DFT results

NiRhAs (space group P4/nmm, no. 129) / r²SCAN / volume of the conventional unit cell 84.72 Å³ / number of formula units Z 2